Task: estimate the PBEsol result for MnO$_{6}$TiY$_{2}$ (P4/mmm) (remark: another spin order may be lower).
Answer: magnetic moment 2.77 μB/formula unit